Calculated properties

formula & space group & method & remark & result \\
\hline
WMoRu2Co4 & Amm2 & BLYP & - & cell volume 206.6 Å³; number of atoms in the cell 16; volume per atom 12.92 Å³ \\
GaAl5As6 & P3m1 & GGA-PBEsol & - & volume of the conventional unit cell 274.7 Å³; number of formula units Z 1 \\
CuNdS$_2$ & P2$_1$/c & r²SCAN+rVV10 & - & unit cell volume (Z = 4) 314.2 Å³ \\
Al$_2$RuIr$_2$MnZr$_2$ & P-4m2 & HSE03 & doubtful & unit-cell volume 127.0 Å³; number of atoms in the cell 8; volume per atom 15.88 Å³ \\